Calculated properties

MoTaW<sub>2</sub> in F-43m
functional: DFT (r2SCAN)
volume of the unit cell (16 atoms): 260.8 Å³

Nb<sub>3</sub>O<sub>6</sub>Zr in R-3
functional: DFT (PBE)
unit cell volume (hexagonal axes): 856.2 Å³
number of atoms in the cell: 60
volume per atom: 14.27 Å³

Bi<sub>2</sub>BrInO<sub>4</sub> in P4/mmm
functional: DFT (r2SCAN)
volume of the unit cell (Z = 1): 135.2 Å³

CF<sub>7</sub>N in Pc
functional: HSE06+D3
volume of the conventional unit cell: 285.5 Å³
number of atoms in the cell: 18

CsCu4TeSe2 in P4/nmm
functional: DFT (r2SCAN)
cell volume: 343.0 Å³
number of formula units Z: 2

CN<sub>3</sub>Zr<sub>4</sub> in Amm2
functional: AM05
cell volume V (Z = 2): 198.3 Å³
volume per atom: 12.39 Å³

TaV in Pm-3m
functional: DFT (PBE)
unit cell volume: 31.85 Å³
number of formula units Z: 1

K<sub>2</sub>O<sub>3</sub>Sn<sub>2</sub> in Pmmn
functional: DFT (r2SCAN)
unit cell volume (Z = 2): 294.0 Å³
volume per atom: 21.00 Å³

AgCu<sub>4</sub>Ru<sub>2</sub> in R3m
functional: SevenNet-0 (machine-learned potential)
unit cell volume (hexagonal axes): 284.4 Å³
number of formula units Z: 3
volume per atom: 13.54 Å³

AlGaP<sub>2</sub> in P3m1
functional: DFT (LDA)
unit-cell volume: 80.19 Å³
number of formula units Z: 1

As<sub>4</sub>Cu<sub>6</sub>K<sub>3</sub>Na<sub>3</sub> in Cm
functional: DFT (PBEsol)
unit cell volume (32 atoms): 691.1 Å³

AgLi<sub>3</sub>O<sub>8</sub> in Amm2
functional: PBE+D3(BJ)
cell volume (Z = 2): 269.9 Å³

Ni<sub>2</sub>PdSn in P6<sub>3</sub>/mmc
functional: HSEsol
unit-cell volume: 111.1 Å³
number of formula units Z: 2

AgCu<sub>3</sub>Pd<sub>2</sub> in P4/mmm
functional: r²SCAN+SOC
conventional cell volume (Z = 1): 81.41 Å³

Ba<sub>8</sub>Mg in I4/mmm
functional: PET-OMat-S (machine-learned potential)
cell volume V: 1040 Å³
number of formula units Z: 2
volume per atom: 57.78 Å³

MoNb<sub>6</sub>W<sub>3</sub> in Amm2
functional: hybrid DFT (HSE06)
cell volume V: 336.8 Å³
number of formula units Z: 2